Within HSE06+SOC, valence-band holes in BiAlTeO₆ in P3̄1c, #163 is found to have a thermopower at 900 K for a doping level of 1e+18 cm⁻³ of 664 uV/K, a thermopower at 900 K for a doping level of 1e+19 cm⁻³ of 466 uV/K, a thermopower at 900 K for a doping level of 1e+20 cm⁻³ of 276 uV/K and a thermopower at 900 K for a doping level of 1e+21 cm⁻³ of 129 uV/K. Conduction electrons in Sr₃In₂O₆ in I4/mmm, #139 was studied in r2SCAN+SOC, where its thermopower at 900 K for a doping level of 1e+18 cm⁻³ equals -517 uV/K, its thermopower at 900 K for a doping level of 1e+19 cm⁻³ equals -322 uV/K and its thermopower at 900 K for a doping level of 1e+20 cm⁻³ equals -146 uV/K. Within HSE06+SOC, conduction electrons in ZnAu₂O₄ in I4₁/a, #88 is found to have a thermopower at 900 K for a doping level of 1e+18 cm⁻³ of -828 uV/K, a thermopower at 900 K for a doping level of 1e+19 cm⁻³ of -629 uV/K, a thermopower at 900 K for a doping level of 1e+20 cm⁻³ of -431 uV/K and a thermopower at 900 K for a doping level of 1e+21 cm⁻³ of -232 uV/K. Electrons in Ba2OI2 in Ibam was studied in HSE06+SOC, where its thermopower at 900 K for a doping level of 1e+18 cm⁻³ equals -555 uV/K, its thermopower at 900 K for a doping level of 1e+19 cm⁻³ equals -358 uV/K and its thermopower at 900 K for a doping level of 1e+20 cm⁻³ equals -173 uV/K.